According to r2SCAN+rVV10, CuAlP2S6 (space group R3) has a nearest neighbours (P–S) of 2.03 Å, a nearest neighbours (Cu–S) of 2.20 Å and a nearest neighbours (Al–S) of 2.39 Å.
At the r2SCAN level, Hf3B2N (space group P-3m1) (+2.4% uniaxial strain along [0001]) shows a density of states within about 0.2 eV of the Fermi level of 0.313 states/eV per atom, an energy relative to the unstrained cell of 7.055 meV/atom and a uniaxial stress, positive in tension of 6.800 GPa.
At the r2SCAN+rVV10 level, CsNaBr2 (space group P4/nmm) shows a mean electron effective mass of 0.37 m_e.
At the r2SCAN level, La3Rh2CuIn3 (space group P-62m) shows an interband ε2 (3 eV) of 14 and an interband ε2 (5 eV) of 7.7.
According to r2SCAN, a hole trapped by its own lattice distortion in monoclinic V2O5 (vanadia) (space group Cc, No. 9) has a trapping energy of 0.35 eV, a level above valence band of 1.15 eV and a distortion energy of 0.80 eV.
According to HSE06, monoclinic InGa2AlN2As2 (space group Pm, No. 6) has a formation energy of -0.20 eV/atom.
According to r2SCAN with HSE06 band edges, an oxygen vacancy defect (Vac_O) in gamma-BiBO (Wyckoff position 4e at (0.19, 0.53, 0.32)) (remark: further charges may be stable) has a zero phonon line (hole capture at charge 0) of 3.54 eV, a relaxation energy (hole capture at charge 0) of 1.64 eV, a mean phonon energy (hole capture at charge 0) of 74 meV, a classical barrier to nonradiative capture (hole capture at charge 0) of 0.56 eV, an emission peak if radiative (hole capture at charge 0) of 1.91 eV and an emission width at 300 K (hole capture at charge 0) of 0.87 eV.
At the r2SCAN level, a neutral sulfur vacancy defect (Vac_S) in orthorhombic Mg3ZnS4 (space group Pmn21, No. 31) shows a change of the net moment by a vacancy of 0.00 μB.
According to r2SCAN, monoclinic Mn2Pt4Zn3 (space group C2/m, No. 12) has a states at Fermi level with spin-orbit coupling of 0.29 per eV per atom and a cohesive energy with spin-orbit coupling of 4.07 eV/atom.
At the r2SCAN level, SrY4S5 (space group C2/m) shows a field gradient Vzz (Sr) of 1.29 ×10²¹ V/m², a field gradient's asymmetry (Sr) of 0.23, a quadrupole coupling size (Sr) of 9.55 MHz and a highest NQR line (Sr) of 1.58 MHz.
At the r2SCAN level, tetragonal Ca2MoNi3P4 (space group P-4m2, No. 115) shows a nearest neighbours (Ni–P) of 2.26 Å, a nearest neighbours (Mo–P) of 2.39 Å and a nearest neighbours (Ca–P) of 2.96 Å.
According to r2SCAN, Sc2Pd9In (space group P4/mmm) has a field gradient Vzz (Sc) of 0.00 ×10²¹ V/m², a field gradient Vzz (In) of 0.25 ×10²¹ V/m², a field gradient's asymmetry (In) of 0.00, a quadrupole coupling size (In) of 4.66 MHz and a highest NQR line (In) of 0.777 MHz.